[r²SCAN+rVV10] Pm-3n Nb3Pt(110) on Pnma YCrO3(100): shortest distance across = 2.02 Å, interface dipole = -0.27 eV
[r²SCAN-L] Ge2 Ir1 Pd3 Si2 in Pm, substitutional bismuth on the germanium site (Bi_Ge) (site 1 of 2), 1 in 8: density of states within about 0.4 eV of the Fermi level = 0.282 states/eV per atom
[r²SCAN] (100)-oriented C3 Lu4 surface in I-43d: work function = 3.11 eV
[r²SCAN] FeNi14Rh in Amm2: states at the Fermi level per eV per atom of its element (Fe 3d) = 0.42, states at the Fermi level per eV per atom of its element (Ni 3d) = 0.99, states at the Fermi level per eV per atom of its element (Rh 4d) = 0.58